Cs2Ge2Se5 in C2/c, (010) facet, terminated by Se over 2 Se, from the bulk band edges
functional: r2SCAN+rVV10
surface electron affinity: 3.0 eV

RbB3S5 in P1
functional: GGA-PBEsol
remark: without LO-TO splitting
highest Γ-point phonon frequency: 958 cm^-1

Sr2SeBr2, S_Br center in a sheet, 1-in-14 replacement
functional: GGA-PBEsol
electron affinity: 6.2 eV

W2Ta2Si7Ge in I4mm
functional: PET-MAD-S 1.6 (machine-learned potential)
min. optical phonon freq. at Γ (imag. as negative): 132.0 cm^-1

KCu2NbSe4 in Ama2
functional: HSE06 hybrid DFT
ion-clamped dielectric constant: 5.51
n: 2.35
birefringence: 0.193
reflectance R (hν < E_g): 0.162
optical polarizability: 29.0 Å³ per formula unit

BaPdZn2 in R-3m
functional: GGA-PBEsol
volume: 23 Å^3/atom

YAl7N8 in Cm, T/K = 600
functional: r2SCAN meta-GGA
median heat-carrier MFP: 34 nm
median velocity of the phonons responsible for heat conduction: 4.4 km/s
τ_median of heat-conducting phonons: 8.9 ps

Hf2Ni3AgAl2 in P3m1
functional: r2SCAN meta-GGA
Hf 5d contribution to N(E_F) in states per eV per Hf atom: 0.42
Ni 3d contribution to N(E_F) in states per eV per Ni atom: 0.19
Ag 4d contribution to N(E_F) in states per eV per Ag atom: 0.038
Al 3p contribution to N(E_F) in states per eV per Al atom: 0.19

Co3Ga in Cmcm, spins ferromagnetic
functional: HISS
net magnetization: 1.1 μB per atom

K3Cr(O2)4 in I-42m
functional: r2SCAN meta-GGA
electron effective mass m*: 13.00 m_e

1T-NiTe2 in P-3m1
functional: r2SCAN+rVV10
density of states at the Fermi energy including spin-orbit interaction: 0.54 per eV per atom

RaLa2Fe2O7 in I4/mmm
functional: r2SCAN+U
volume: 14 Å^3/atom

ZrGeTeSe3 in Cmc21
functional: r2SCAN+rVV10
volume: 26 Å^3/atom

Mg2NbN3 in Cmme
functional: r2SCAN meta-GGA
r2SCAN electronic dielectric constant: 5.84

a-Si–Al–Ca–O–N (34.8 at.% Si, 2.8 at.% Al, 2 at.% Ca, 29.6 at.% O and 30.8 at.% N)
functional: r2SCAN meta-GGA
remark: a learned potential made the glass
static k value: 7.231

K2PaUS6 in P4/mmm
functional: r2SCAN+rVV10
energy offset ΔE to the next same-spin valence band: 0.00 eV

Hf4ZrS9Te in P3m1
functional: HSE03
calculated bandgap energy: 0.0 eV

CdZn2Te3 in Cc, Gd on Cd's site
functional: HSE06 hybrid DFT
remark: 4f levels left out
donor level (+1/0) above E_v: 2.00 eV
donor level (+1/0) below E_c: 0.01 eV

RuCo3 in P-6m2, (11-20) facet, 3.8 Å thick film
functional: optPBE-vdW
remark: doubtful: it includes the strain energy of another functional's geometry
surface formation energy: 2.7 J/m^2

CaGa2O4 in Pna2_1
functional: B3LYP
calculated direct band gap: 5.04 eV

ScRu2Ge2 in I4/mmm
functional: r2SCAN meta-GGA
volume: 17 Å^3/atom

BaInAlF6 in P3m1
functional: r2SCAN shifted to the HSE06 gap
refractive index perpendicular to the c axis at 589 nm: 1.74
c-axis refractive index at 589 nm: 1.71

Zn4Hg2S5Se in P3m1
functional: r2SCAN meta-GGA
reciprocal of the direction-averaged inverse hole effective mass: 0.250 m_e

SiGe (Ge content 90.625%)/MgSSe (Se content 31.25%) heterojunction, (110) orientation, at the in-plane lattice constant of GaAs
functional: HSE06+SOC
valence band step from the second layer to the first layer: 2.84 eV
calculated band gap of the first layer: 0.745 eV
calculated band gap of the second layer: 3.99 eV

Bi3InS6 in R3m, holes
functional: r2SCAN+SOC
remark: The undoped crystal's own electrons and holes change the coefficient by 10 μV/K or more up to 10¹⁸ per cm³ at 600 K and up to 10¹⁹ at 900 K, and the second set's often at heavier doping and lower temperature too. Those values, of which some even have their sign reversed, hang on the gap, and on giving electrons and holes the same relaxation time. r2SCAN usually makes a gap too narrow. HSE06 gives these bands a gap of 0.81 eV
S (300 K, doping 1e+18 cm⁻³): 469 μV/K
S (300 K, doping 1e+19 cm⁻³): 274 μV/K
S (300 K, doping 1e+20 cm⁻³): 100 μV/K
S (300 K, doping 1e+21 cm⁻³): 72 μV/K

K4CaCl6 in R-3c
functional: r2SCAN+rVV10 shifted to the HSE06 gap
absorption threshold for vertical transitions at α = 1 μm⁻¹: 6.64 eV
calculated energy difference ΔE (absorption onset minus band gap): 0.05 eV
absorption threshold for vertical transitions at α = 10 μm⁻¹: 7.40 eV
direct contribution to the absorption coefficient at 589 nm: 0.00 per μm
ideal solar cell efficiency η (thickness L = 0.5 μm, direct absorption): 0.0 %

Zr2Fe2Ni5 in C2/m
functional: r2SCAN+SOC
orbital moment μ_L of Zr for spins parallel to [0.40 0 1]: -0.005 Bohr magnetons
orbital moment μ_L of Fe for spins parallel to [0.40 0 1]: 0.055 Bohr magnetons

ZrNb3O6 in R-3
functional: GW (G₀W₀@r2SCAN)
calculated bandgap energy: 1.9 eV

Cs3Pa2Se5F2 in I4/mmm
functional: r2SCAN+rVV10
density of states at the Fermi energy including spin-orbit interaction: 0.93 per eV per atom

Mn2SiTe4 in Pnma
functional: r2SCAN+rVV10
volume: 28 Å^3/atom

MnCoSi in P-62m
functional: r2SCAN meta-GGA
magnetic moment on the manganese atom: 3.32 Bohr magnetons
magnetic moment on the cobalt atom: 1.15 Bohr magnetons
experimental value: MnCoSi (TiNiSi type, Pnma): ordered moment = 3 μB (for Mn, approximate), ordered moment = 0.9 μB (for Co)

Zr2PtPd in Amm2
functional: BEEF-vdW
formation energy per atom: -0.8 eV/atom